Computed values

Ca₈PdAu₂ (space group #8) by r2SCAN => energy above the ground-state hull 80 meV per atom, energy of cohesion 2.95 eV per atom, density of states at the Fermi level 0.69 per eV per atom, band-structure Sommerfeld coefficient γ_band 17.9 mJ/(mol K²), density ρ 3.85 g/cc, formation enthalpy with spin-orbit coupling -0.446 eV per atom
RhNiP (space group #216) by PBEsol+DMFT => Sommerfeld coefficient γ 4.029 mJ/(mol K²)
MgPt₅P (space group #123) by r2SCAN => S_vib at 50 K 29.4 J/(mol K), S_vib at 100 K 88.9 J/(mol K), S_vib at 200 K 183.4 J/(mol K), S_vib at 298 K 246.4 J/(mol K), S_vib at 600 K 364.7 J/(mol K), S_vib at 1000 K 452.9 J/(mol K)
Cr₂(PO₄)I (space group #14) by r2SCAN+U => S_vib at 50 K 17.6 J/(mol K), S_vib at 100 K 54.4 J/(mol K), S_vib at 200 K 120.8 J/(mol K), S_vib at 298 K 173.6 J/(mol K), S_vib at 600 K 288.0 J/(mol K), S_vib at 1000 K 382.4 J/(mol K)
AgCu₂TiSe₄ (space group #121), at the lattice parameters of AgCu₂SnSe₄ by PBEsol+DMFT => Sommerfeld coefficient γ 25.672 mJ/(mol K²)
Mg2MnPt3 (space group Cmmm) by r2SCAN => energy above the ground-state hull 18 meV per atom, energy of cohesion 4.79 eV per atom, density of states at the Fermi level 0.22 per eV per atom, band-structure Sommerfeld coefficient γ_band 3.12 mJ/(mol K²), density ρ 12.5 g/cc, formation enthalpy with spin-orbit coupling -0.809 eV per atom
K2MgV2O7 (space group P42/mnm) by r2SCAN => S_vib at 50 K 32 J/(mol K), S_vib at 100 K 92 J/(mol K), S_vib at 200 K 199 J/(mol K), S_vib at 298 K 282 J/(mol K), S_vib at 600 K 458 J/(mol K), S_vib at 1000 K 601 J/(mol K)
CaNi₃Si₂ (space group #12) by r2SCAN => energy above the ground-state hull 58 meV per atom, energy of cohesion 4.79 eV per atom, density of states at the Fermi level 0.59 per eV per atom, band-structure Sommerfeld coefficient γ_band 8.40 mJ/(mol K²), density ρ 5.17 g/cc
NbVSi (space group Pnma) by r2SCAN => energy above the ground-state hull 0.0 meV per atom, energy of cohesion 5.97 eV per atom, density of states at the Fermi level 0.38 per eV per atom, band-structure Sommerfeld coefficient γ_band 2.70 mJ/(mol K²), density ρ 6.50 g/cc
Mg2Pd5P (space group Pbam) by r2SCAN => energy above the ground-state hull 16 meV per atom, energy of cohesion 4.05 eV per atom, density of states at the Fermi level 0.36 per eV per atom, band-structure Sommerfeld coefficient γ_band 6.88 mJ/(mol K²), density ρ 8.65 g/cc
spinel MnSc₂Se₄ by r2SCAN => constant-volume heat capacity (Cv, 50 K) 53.9 J/(mol K), constant-volume heat capacity (Cv, 100 K) 114.1 J/(mol K), constant-volume heat capacity (Cv, 200 K) 154.7 J/(mol K), constant-volume heat capacity (Cv, 298 K) 165.2 J/(mol K), constant-volume heat capacity (Cv, 600 K) 172.2 J/(mol K), constant-volume heat capacity (Cv, 1000 K) 173.6 J/(mol K)
Ca₃SbO₆ (space group #148) by r2SCAN => energy above the ground-state hull 56 meV per atom, energy of cohesion 5.12 eV per atom, density of states at the Fermi level 0.69 per eV per atom, band-structure Sommerfeld coefficient γ_band 16.2 mJ/(mol K²), density ρ 3.90 g/cc, formation enthalpy with spin-orbit coupling -2.528 eV per atom
CoRuAlGe (space group #216) by r2SCAN => energy above the ground-state hull 98 meV per atom, energy of cohesion 4.97 eV per atom, density of states at the Fermi level 0.28 per eV per atom, band-structure Sommerfeld coefficient γ_band 2.68 mJ/(mol K²), density ρ 8.62 g/cc
Y₃RuSn₂ (space group #62) by r2SCAN => energy above the ground-state hull 34 meV per atom, energy of cohesion 4.91 eV per atom, density of states at the Fermi level 0.64 per eV per atom, band-structure Sommerfeld coefficient γ_band 9.00 mJ/(mol K²), density ρ 6.42 g/cc, formation enthalpy with spin-orbit coupling -0.714 eV per atom
Sc4Sb2TeSe (space group P2/m) by r2SCAN => energy above the ground-state hull 52 meV per atom, energy of cohesion 4.58 eV per atom, density of states at the Fermi level 0.50 per eV per atom, band-structure Sommerfeld coefficient γ_band 9.44 mJ/(mol K²), density ρ 5.40 g/cc, formation enthalpy with spin-orbit coupling -1.327 eV per atom
Ru3Ti2Al (space group P-3m1) by PBEsol => direction-averaged CLTE at 300 K 6.867 10⁻⁶/K, Grüneisen parameter at 300 K 1.737, isobaric heat capacity at 300 K 138.30 J/(mol K), absolute entropy at 298.15 K 154.74 J/(mol K)